Calculated properties

Crystal	Space group	Theory	Result
Ra$_4$SnSe$_2$	I4$_1$/amd, No. 141	r²SCAN	net moment per formula unit 0.00 μB
Rb$_2$Pt$_3$Se$_4$	P6/mmm, No. 191	HSEsol	magnetic moment 0.00 μB per formula unit
SrAu2SnSe4	I222	HSE06+D3	magnetic moment 0.00 μB per formula unit
TlI-type AgCl	Cmcm, No. 63	r²SCAN+rVV10	total magnetic moment 0.00 μB per formula unit